Calculated properties

| formula | symmetry | functional | result |
|---|---|---|---|
| Mg5Sn12GeO30 | Amm2 | HSE06 hybrid DFT | unit cell volume (96 atoms) 1260 Å³ |
| Mg4SnTe4Se | Cm | DFT (PBEsol) | unit cell volume 665.5 Å³; number of atoms in the cell 20 |
| Ca3MnGe4As2 | P-3m1 | r2SCAN meta-GGA | volume of the conventional unit cell 476.0 Å³; number of atoms in the cell 20 |
| Sr2CaN2 | I4/mmm | r2SCAN meta-GGA | unit cell volume (10 atoms) 223.7 Å³ |
| Mg8SeTe7 | Pmm2 | DFT (PBEsol) | unit cell volume 518.1 Å³; number of formula units Z 1 |
| hafnium tetrachloride (HfCl4) | P2/c | PBE+D3(BJ) | unit cell volume 272.8 Å³; number of formula units Z 2; volume per atom 27.28 Å³ |
| niobium oxytrichloride (NbOCl3) | P42/mnm | rev-vdW-DF2 | cell volume V (20 atoms) 453.3 Å³ |
| Ag2HgSnS4 | P2/m | r²SCAN+rVV10 | cell volume V 157.8 Å³; number of formula units Z 1 |
| cadmium pyrotantalate (Cd2Ta2O7) | Fd-3m | DFT (PBEsol) | unit cell volume 1118 Å³; number of formula units Z 8; volume per atom 12.70 Å³ |
| Mg2HgZnSe4 | I-42m | HSE06 hybrid DFT | unit-cell volume 419.0 Å³; number of formula units Z 2 |
| Ca4MgTe3Se2 | Immm | r2SCAN meta-GGA | volume of the unit cell (20 atoms) 574.4 Å³; volume per atom 28.72 Å³ |
| Pd3Al7 | Im-3m | SevenNet-l3i5 (machine-learned potential) | unit-cell volume (40 atoms) 682.3 Å³ |
| Sn4As3I | Pm-3m | r²SCAN+rVV10 | cell volume (8 atoms) 212.4 Å³; volume per atom 26.55 Å³ |
| Fe2O2(CO3) | Cmm2 | DFT (PBE) | unit cell volume (16 atoms) 303.0 Å³ |
| zirconium nitride (ZrN) | P63/mmc | DFT-LDA | unit cell volume (8 atoms) 92.64 Å³ |
| La2TaNb3Ru6 | I4mm | PET-OMat-S (machine-learned potential) | unit cell volume 439.2 Å³; number of atoms in the cell 24 |
| ζ-dimanganese nitride | - | SevenNet-0 (machine-learned potential) | conventional cell volume (12 atoms) 117.5 Å³ |
| Mg4ZnCdS6 | C2 | DFT (PBEsol) | cell volume V (24 atoms) 421.6 Å³ |
| Pt2Si3 | P63/mmc | DFT (PBE) | cell volume V (10 atoms) 162.4 Å³ |
| ScRh2Zn | Fm-3m | r2SCAN meta-GGA | unit-cell volume (16 atoms) 236.6 Å³ |
| WMoSe6 | P4mm | DFT (PBE) | unit cell volume (8 atoms) 300.9 Å³; volume per atom 37.61 Å³ |
| Cs4CdHgTe4 | I222 | r2SCAN meta-GGA | conventional cell volume 934.2 Å³; number of formula units Z 2 |
| HfZrMo4N6 | P3m1 | MACE-MPA-0 (machine-learned potential) | volume of the conventional unit cell 130.2 Å³; number of formula units Z 1; volume per atom 10.85 Å³ |
| Ge2HfTiO6 | I4mm | MACE-MPA-0 (machine-learned potential) | unit cell volume 271.5 Å³; number of formula units Z 2; volume per atom 13.57 Å³ |